Calculated properties

CsCeZnTe3 (Cmcm) by r²SCAN+rVV10 -> unit cell volume (Z = 4) 902.2 Å³
Sr10(AsO4)6S (P-3) by r²SCAN -> cell volume V (Z = 1) 648.2 Å³, volume per atom 15.81 Å³
ordered Rb0.25K0.5Na0.25I (P2/m) by HSE12s -> unit cell volume (8 atoms) 352.4 Å³
TlRuCrO6 (P312) by SevenNet-0 (machine-learned potential) -> unit-cell volume 110.9 Å³, number of atoms in the cell 9, volume per atom 12.32 Å³
HoGa3 (P6_3/mmc) by r²SCAN -> cell volume V (Z = 6) 448.8 Å³
ScAlN2 (P4/mmm) by GGA-PBEsol -> volume of the conventional unit cell 39.71 Å³, number of formula units Z 1, volume per atom 9.928 Å³
Sc3ZrAl8 (P3m1) by r²SCAN -> cell volume (Z = 1) 214.2 Å³
Mg5Cu2O7 (I4/mmm) by SevenNet-0 (machine-learned potential) -> unit-cell volume 269.8 Å³, number of formula units Z 2, volume per atom 9.636 Å³